Computed values

Within r²SCAN, K2Pt3S4 (space group Fddd) is found to have a total spin moment of 0.00 μB per formula unit.